First-principles data

Q: What does r²SCAN give for a (001)-oriented Mg₂GaSbN₄ surface [Pmn2₁, #31] (terminated by half a plane of N, with Mg₂GaSb beneath)?
A: The γ_avg is 1.60 J m-2 and the directionally averaged mean tensile surface stress f is -0.5 N/m.

Task: estimate the r²SCAN result for a (110)-oriented MgCdSi₂P₄ surface [I4̄, #82] (P-terminated, with CdSi beneath and, on the other side, P-terminated, with MgSi beneath).
Answer: γ_avg 0.86 J m-2, lowest empty surface level below the bottom of the conduction band 0.37 eV and directionally averaged mean tensile surface stress f 0.9 N/m

Q: What does r²SCAN give for a (100)-oriented quadruple perovskite CaCu₃Mn₄O₁₂ surface [Im3̄, #204] (terminated by 2 O, with 2 O and 4 Mn beneath and, on the other side, CaCu₃O₄-terminated, with 2 O beneath)?
A: The γ_avg is 1.51 J m-2, the E − E_VBM of occupied surface states is 0.23 eV and the directionally averaged mean tensile surface stress f is 0.1 N/m.

Q: What does r²SCAN give for a (101̄1)-oriented Nb₂CAs MAX phase surface (Nb-terminated, with C beneath and, on the other side, As-terminated, with Nb and C beneath)?
A: The γ_avg is 1.96 J m-2 and the directionally averaged mean tensile surface stress f is 2.3 N/m.

Task: estimate the r²SCAN result for the (010) facet of Ho₂Ni₂In intermetallic [Cmmm, #65] (Ho-terminated, with Ni beneath and, on the other side, In-terminated, with Ho beneath).
Answer: γ_avg 1.28 J m-2 and directionally averaged mean tensile surface stress f 0.6 N/m

Task: estimate the r²SCAN result for the (100) facet of Ba₉Nb₁₀O₃₀ (barium niobium oxide) [P1̄, #2] (terminated by half a plane of O, with Ba₂Nb₂O₂, 4 O, Ba₂Nb₂O₂, 4 O and BaNb₂O₂ beneath).
Answer: γ_avg 1.39 J m-2 and directionally averaged mean tensile surface stress f -0.6 N/m

Q: What does r²SCAN give for a (101̄1)-oriented Ca₉Ge₃N₂ surface [P3̄m1, #164] (Ca₆N₂-terminated, with Ca₃Ge₃ beneath and, on the other side, Ca₃Ge₃-terminated, with Ca₆N₂ beneath)?
A: The γ_avg is 0.81 J m-2 and the directionally averaged mean tensile surface stress f is -0.1 N/m.

Task: estimate the r2SCAN+rVV10 result for a (201̄)-oriented In₃AsS₃ surface [Cm, #8] (S-terminated, with In beneath and, on the other side, In-terminated, with As beneath).
Answer: γ_avg 0.61 J m-2 and directionally averaged mean tensile surface stress f 0.5 N/m

Task: estimate the r²SCAN result for the (001) surface of CrNi2Ir [I-4m2] (ending in NiIr over CrNi and, on the other side, ending in CrNi over NiIr).
Answer: γ_avg 2.75 J m-2 and directionally averaged mean tensile surface stress f 1.8 N/m

Task: estimate the r²SCAN result for a (100)-oriented BST50 surface [P4/mmm, #123] (BaSrO₂-terminated, with Ti₂O₄ beneath and, on the other side, Ti₂O₄-terminated, with BaSrO₂ beneath).
Answer: γ_avg 1.18 J m-2, E − E_VBM of occupied surface states 1.17 eV and directionally averaged mean tensile surface stress f 2.2 N/m

Task: estimate the r²SCAN result for the (101) facet of MnFe₂Ge₂ (manganese iron germanide) [Pmma, #51] (terminated by half a plane of Ge, with MnFe beneath and, on the other side, terminated by half a plane of Ge, with Ge and Fe beneath).
Answer: γ_avg 1.51 J m-2 and directionally averaged mean tensile surface stress f 0.8 N/m

Q: What does r²SCAN give for the (101) facet of CaZn₂Al₂ intermetallic [I4/mmm, #139] (Al-terminated, with Zn beneath and, on the other side, Ca-terminated, with Al beneath)?
A: The γ_avg is 1.25 J m-2 and the directionally averaged mean tensile surface stress f is 0.4 N/m.

Q: What does r²SCAN give for the (20-1) surface of Ca6Ag3Ge5 [Cm] (ending in CaAg over Ca and, on the other side, ending in Ca over CaGe, Ca and Ge)?
A: The γ_avg is 0.61 J m-2 and the directionally averaged mean tensile surface stress f is 0.6 N/m.

Task: estimate the r²SCAN result for the (111) surface of half-Heusler MnNiSb [F-43m] (ending in Sb over Ni and, on the other side, ending in Mn over Ni).
Answer: γ_avg 1.38 J m-2 and directionally averaged mean tensile surface stress f 0.0 N/m

Q: What does r²SCAN give for the (100) surface of Ag2ZnF5 [Cc] (ending in Ag over F and, on the other side, ending in F over Ag)?
A: The γ_avg is 0.33 J m-2 and the directionally averaged mean tensile surface stress f is -0.3 N/m.

Task: estimate the r²SCAN result for the (001) surface of LaY5S6 [C2/m] (ending in LaY2 over 3 S and, on the other side, ending in 3 S over 3 Y).
Answer: γ_avg 1.23 J m-2 and directionally averaged mean tensile surface stress f 0.2 N/m